Calculated properties

Compound  Space group  Functional  Result
Ti4CN2O  P2/m  DFT-r2SCAN  unit cell volume (8 atoms) 77.71 Å³; volume per atom 9.714 Å³
PtRb2S2  Immm  HSE12s+SOC  unit cell volume 264.6 Å³; number of formula units Z 2; volume per atom 26.46 Å³
calcium ferrite-type CaAl2O4  Pnma  DFT-HSE06  unit cell volume (28 atoms) 262.6 Å³
Cd2Mg2NaP3  R-3m  r2SCAN0  unit cell volume (hexagonal axes, 24 atoms) 527.4 Å³; volume per atom 21.97 Å³